First-principles data

- B2 C1 Hg1 K1 N1 (space group Cm): r2SCAN+rVV10 (remark: the magnetic order is undecided) maximum magnetic moment on an individual atom 0.06 μ_B, volume magnetization μ0M 0.02 T, magnitude of the spin polarization at the Fermi level 1 %
- CuAu-I ordered InGaAs2 (space group P-4m2), C substitutional on As next to a Si substitutional on In, an ordered alloy: hybrid DFT (HSE06) (remark: C_As–Si_In(0) can rearrange into a lower defect) Eb (isolated defects minus complex) for Fermi level at the valence band maximum 0.36 eV, Eb (isolated defects minus complex) for Fermi level in the middle of the gap 0.36 eV, Eb (isolated defects minus complex) for Fermi level at the conduction band minimum 0.36 eV, Eb (isolated defects minus complex) for neutral defects 0.99 eV
- spinel Sn3N4 (space group Fd-3m), at 300 K: DFT (r2SCAN) cutoff frequency for 50% of the phonon heat transport in 100 nm grains 102 cm^-1, cutoff frequency for 90% of the phonon heat transport in 100 nm grains 237 cm^-1
- Yb2Ge2O7 (space group Fd-3m), at 300 K: DFT (r2SCAN) median phonon MFP for thermal transport 54 nm, median speed of heat-carrying phonons 3.6 km s⁻¹, median τ of heat-carrying phonons 17 ps
- In3 Rh1 Sc3 Sn2(10-10) surface (space group P-62m), 19.0 Å film: r2SCAN+SOC (remark: doubtful: it includes the strain energy of another functional's geometry) surface formation energy 0.78 J/m²
- Na2ZnSiTe4 (space group I-4): DFT (r2SCAN) minimum optical phonon frequency ω_min at the Γ point (imaginary modes negative) 34.69 cm^-1, ⟨ε∞⟩ 5.859, zero-frequency electronic refractive index (directional average) 2.421, extraordinary minus ordinary refractive index 0.000
- Cu2 P2 Sn1(10-11) surface (space group P-3m1), 8.8 Å film: SOGGA (remark: doubtful: it includes the strain energy of another functional's geometry) surface formation energy 0.63 J/m²
- Ba1 Bi2 Ca1 Mg1 (space group Cmc2_1), at 300 K: r2SCAN+rVV10 κ_lat (a axis) 2.5 W m-1 K-1, b-direction phonon thermal conductivity kph 1.8 W m-1 K-1, lattice part of the thermal conductivity along c 1.5 W m-1 K-1